Crystal  Symmetry  System  Functional  Remark  Result
a-Si0.3333O0.6667  -  vanadium substituting for silicon  HSE  this method failed its lab check; a learned potential made the glass; HSE06 spreads holes too much in silica; often metastable  standard deviation of the (-1/-2) trap level above EV among sites 0.36 eV
Hg5Se4S  R3m, No. 160  V_S×, S-rich limit  r²SCAN+rVV10  ends as Hg on S's site beside a vacancy of Hg  unrelaxed E_form 2.68 eV
LaNiPuS4  P21/m  -  r²SCAN  -  site-resolved magnetic moment (Ni) -0.77 μB; site-resolved magnetic moment (Pu) 4.61 μB
SnZn3Cu12  P4/mmm, No. 123  pressurized to 8 GPa  r²SCAN  -  average DOS within approximately ±0.4 eV of the Fermi level 0.260 states/eV per atom
zinc indate (ZnIn2O4)  Cmcm, No. 63  -  HSE  -  mass per unit volume 7.291 g/cm3; average nearest-neighbour interatomic distance 2.124 Å; a-axis lattice constant 3.077 Å; unit cell dimension b 10.27 Å; unit-cell edge length c 10.35 Å; ⟨d⟩ from the In site to its 6 NNs 2.177 Å
cubic yttrium oxide  -  F_O-Hf_Y associate  r²SCAN  -  transition level ε(2+/0) measured from the VBM 3.90 eV; transition level ε(0/1-) measured from the VBM 4.61 eV; transition level ε(1-/2-) measured from the VBM 4.74 eV
CoBiSe2  R-3m, No. 166  -  r²SCAN  -  ρλ along the worst axis 229 ×10⁻¹⁶ Ω m²
Bi10Ca2O17  P1, No. 1  -  r²SCAN+rVV10 shifted to the HSE06 gap  -  long-wavelength refractive index 2.30; ε_inf 5.30; refractive index at a wavelength of 589 nm 2.41; zero-frequency electronic birefringence Δn(0) 0.117; birefringence value (Δn) at λ = 589 nm 0.144; Abbe number 16
W3Ag on amorphous SiO2  -  -  r²SCAN with HSE06 band edges  a learned potential made the glass; doubtful  hole barrier height 5.307 eV
Al2FeMn  I4/mmm, No. 139  -  r²SCAN  -  d(log moment)/d(log volume) 0.92; bulk modulus under hydrostatic loading 119 GPa
HfBaSb2  C2/m, No. 12  -  optPBE-vdW  -  average DOS within approximately ±0.4 eV of the Fermi level 0.263 states/eV per atom
a-Y0.7La0.3O1.09N0.27 on top of Si  -  -  r²SCAN with hybrid band edges  a learned potential made the glass; this method failed its lab check  CBO (insulator relative to the semiconductor) 1.374 eV; VBO (semiconductor relative to the insulator) 1.248 eV